Fe2Ti3VP6O24 in P1 was studied in r²SCAN+U shifted to the HSE06 gap, where its refractive index extrapolated to infinite wavelength equals 1.87, its ε_inf equals 3.50, its RI at 589 nm equals 1.79, its long-wavelength birefringence equals 0.177, its refractive-index anisotropy at 589 nm equals 0.129 and its direct absorption edge (α = 1 μm⁻¹) equals 1.58 eV. La3FeSiS7 in P63 was studied in r²SCAN shifted to the HSE06 gap, where its refractive index extrapolated to infinite wavelength equals 2.67, its ε_inf equals 7.11, its RI at 589 nm equals 2.97, its long-wavelength birefringence equals 0.018, its refractive-index anisotropy at 589 nm equals 0.076 and its direct absorption edge (α = 1 μm⁻¹) equals 1.60 eV. Within r²SCAN+rVV10 shifted to the HSE06 gap, HoLa2Tl3Te6 in C2/m is found to have a refractive index extrapolated to infinite wavelength of 2.93, an ε_inf of 8.56, a RI at 589 nm of 3.37, a long-wavelength birefringence of 0.024, a refractive-index anisotropy at 589 nm of 0.010 and a direct absorption edge (α = 1 μm⁻¹) of 2.37 eV. NpFr3F6 in C2/m was studied in r²SCAN shifted to the HSE06 gap, where its refractive index extrapolated to infinite wavelength equals 1.55, its ε_inf equals 2.39, its RI at 589 nm equals 1.56, its long-wavelength birefringence equals 0.023, its refractive-index anisotropy at 589 nm equals 0.024 and its direct absorption edge (α = 1 μm⁻¹) equals 4.15 eV. Within r²SCAN+rVV10 shifted to the HSE06 gap, C6H13O3PSe in Cc is found to have a refractive index extrapolated to infinite wavelength of 1.63, an ε_inf of 2.65, a RI at 589 nm of 1.65, a long-wavelength birefringence of 0.029, a refractive-index anisotropy at 589 nm of 0.031 and an Abbe coefficient of 50. Within r²SCAN shifted to the HSE06 gap, Cu2Nd2Ba4O9 in P-4n2 is found to have a refractive index extrapolated to infinite wavelength of 2.05, an ε_inf of 4.19, a RI at 589 nm of 2.12, a long-wavelength birefringence of 0.238, a refractive-index anisotropy at 589 nm of 0.349 and an Abbe coefficient of 16. ZnYAsO in P4/nmm was studied in r²SCAN shifted to the HSE06 gap, where its refractive index extrapolated to infinite wavelength equals 3.02, its ε_inf equals 9.12, its RI at 589 nm equals 3.40, its long-wavelength birefringence equals 0.181, its refractive-index anisotropy at 589 nm equals 0.348 and its direct absorption edge (α = 1 μm⁻¹) equals 2.50 eV. Within r²SCAN shifted to the HSE06 gap, RhCdTeO6 in P-31c is found to have a refractive index extrapolated to infinite wavelength of 2.55, an ε_inf of 6.53, a long-wavelength birefringence of 0.483, a refractive-index anisotropy at 589 nm of 2.396 and a direct absorption edge (α = 1 μm⁻¹) of 1.70 eV. Sn5Fe4ZnCu10S20 in I-42m was studied in r²SCAN shifted to the HSE06 gap, where its refractive index extrapolated to infinite wavelength equals 2.96, its ε_inf equals 8.74, its RI at 589 nm equals 3.55, its long-wavelength birefringence equals 0.008, its refractive-index anisotropy at 589 nm equals 0.243 and its direct absorption edge (α = 1 μm⁻¹) equals 1.50 eV. Zn2CdTe3 in Cc was studied in r²SCAN+rVV10 shifted to the HSE06 gap, where its refractive index extrapolated to infinite wavelength equals 2.72, its ε_inf equals 7.40, its RI at 589 nm equals 3.09, its long-wavelength birefringence equals 0.011, its refractive-index anisotropy at 589 nm equals 0.018 and its direct absorption edge (α = 1 μm⁻¹) equals 2.05 eV. Within r²SCAN shifted to the HSE06 gap, PtSe in P42/mmc is found to have a refractive index extrapolated to infinite wavelength of 3.41, an ε_inf of 11.6, a RI at 589 nm of 4.34, a long-wavelength birefringence of 0.663, a refractive-index anisotropy at 589 nm of 1.644 and a direct absorption edge (α = 1 μm⁻¹) of 1.82 eV. C42H22N8O2 in C2 was studied in r²SCAN+rVV10 shifted to the HSE06 gap, where its refractive index extrapolated to infinite wavelength equals 1.93, its ε_inf equals 3.74, its RI at 589 nm equals 1.96, its long-wavelength birefringence equals 0.373, its refractive-index anisotropy at 589 nm equals 0.563 and its direct absorption edge (α = 1 μm⁻¹) equals 1.52 eV. Within r²SCAN shifted to the HSE06 gap, Dy3NiAlS7 in P63 is found to have a refractive index extrapolated to infinite wavelength of 2.46, an ε_inf of 6.06, a RI at 589 nm of 2.59, a long-wavelength birefringence of 0.031, a refractive-index anisotropy at 589 nm of 0.058 and an Abbe coefficient of 14. Tl2SnClF5 in I4mm was studied in r²SCAN+rVV10 shifted to the HSE06 gap, where its refractive index extrapolated to infinite wavelength equals 1.77, its ε_inf equals 3.14, its RI at 589 nm equals 1.81, its long-wavelength birefringence equals 0.002, its refractive-index anisotropy at 589 nm equals 0.002 and its Abbe coefficient equals 34. Sn2Fr3Br7 in I4/mmm was studied in r²SCAN+rVV10 shifted to the HSE06 gap, where its refractive index extrapolated to infinite wavelength equals 2.25, its ε_inf equals 5.05, its RI at 589 nm equals 2.50, its long-wavelength birefringence equals 0.255, its refractive-index anisotropy at 589 nm equals 0.245 and its direct absorption edge (α = 1 μm⁻¹) equals 1.32 eV. Within r²SCAN+rVV10 shifted to the HSE06 gap, C6H6BNO4 in P21/c is found to have a refractive index extrapolated to infinite wavelength of 1.79, an ε_inf of 3.21, a RI at 589 nm of 1.86, a long-wavelength birefringence of 0.342, a refractive-index anisotropy at 589 nm of 0.416 and an Abbe coefficient of 14.